Computed values

tricalcium aluminate in I4/mmm, conduction-band electrons / r2SCAN + SOC / Seebeck coefficient (1e+18 cm⁻³ doping, 300 K): -495 μV K⁻¹ / Seebeck coefficient (1e+19 cm⁻³ doping, 300 K): -306 μV K⁻¹ / Seebeck coefficient (1e+20 cm⁻³ doping, 300 K): -162 μV K⁻¹ / Seebeck coefficient (1e+21 cm⁻³ doping, 300 K): -46 μV K⁻¹